Computed values

* NpLiF$_{4}$ in C2/c: DFT-r2SCAN conduction-band density-of-states effective mass 35 mₑ, effective density of states for electrons at T = 300 K 5.1e+21 per cm³, energy distance to the next-lowest conduction band with the same spin orientation 0.04 eV, E(VB) − E(VB−1) in the spin channel of the valence-band maximum 0.00 eV
* C$_{12}$H$_{17}$NO$_{4}$ in P$\bar{1}$: r2SCAN+rVV10 conduction-band density-of-states effective mass 7.2 mₑ, effective density of states for electrons at T = 300 K 4.9e+20 per cm³, energy separation to the next conduction band 0.04 eV, effective mass of holes 8.0 mₑ, density of states effective mass of holes 5.7 mₑ, N$_{V}$ (300 K) 3.4e+20 per cm³